r2SCAN+rVV10 predicts that the FeB-type YPt(001) surface has a work function φ of 3.3 eV.
PBE+D3 gives a slab cut parallel to the (001) plane of cadmium oxide (about 12 Å thick, with Zn for the outermost Cd) (remark: doubtful) a work function φ of 5.9 eV.
DFT (PBEsol) predicts that a slab cut parallel to the (010) plane of nickel monosilicide (about 8 Å thick) has a work function φ of 4.9 eV.
DFT (PBE) gives the Pd3Zn(0001) surface (P63/mmc, hexagonal) (4.5 Å film) a work function φ of 4.9 eV.
DFT (r2SCAN) gives the HoIrGa(101) surface (Pnma, orthorhombic) a work function φ of 3.2 eV.
DFT (PBE) gives the Ti3MoN2(100) surface (Imm2, orthorhombic) (8.3 Å film) a work function φ of 3.6 eV.
PBE+D3(BJ) predicts that the (110) surface of CdSnS2 (P4/mmm) (5.6 Å film) has a work function φ of 4.2 eV.
DFT (r2SCAN) predicts that the AgTe(111) surface (Fm-3m, cubic) has a work function φ of 5.1 eV.
DFT (PBEsol) predicts that the (110) surface of AgCuNiSn (F-43m) (8.9 Å film) has a work function φ of 4.5 eV.
DFT (PBE) predicts that the ScNbC2(10-10) surface (R-3m, rhombohedral) (5.5 Å film) has a work function φ of 3.8 eV.
hybrid DFT (HSE06) predicts that the Y3Ru(010) surface (Pnma, orthorhombic) (4.5 Å film) has a work function φ of 2.7 eV.
DFT (PBE) gives the (010) surface of BaLaAl (Cmcm) a work function φ of 2.3 eV.
r2SCAN+rVV10 gives the Hf9Pb4C6(0001) surface (P-3m1, trigonal) a work function φ of 4.9 eV.
DFT (PBE) predicts that the (001) surface of CsSrNi4As4 (P4/mmm) (no spin) has a work function φ of 1.1 eV.
rev-vdW-DF2 gives the ZrPtSi(001) surface (Pnma, orthorhombic) (15.1 Å film) a work function φ of 4.2 eV.
DFT (r2SCAN) predicts that the AcRuGe(001) surface (P4/nmm, tetragonal) has a work function φ of 2.2 eV.